Calculated properties

r2SCAN+rVV10 run on LiAg2PdBr6 (P1) finished: hull distance = 52 meV atom⁻¹, energy of cohesion = 2.74 eV atom⁻¹, crystal density = 5.20 g cm⁻³
r2SCAN+rVV10 run on Rb3Y3NbS8 (R-3m) finished: hull distance = 68 meV atom⁻¹, energy of cohesion = 5.06 eV atom⁻¹, crystal density = 3.51 g cm⁻³